Compound & Symmetry & Functional & Result \\
\hline
orthorhombic GeIr$_2$O$_5$ & Cmcm & DFT-r2SCAN & net magnetic moment 0.00 μB/formula unit \\
Eu4Ge3Si & Pmm2 & DFT-r2SCAN & total spin moment per formula unit 28.63 μB \\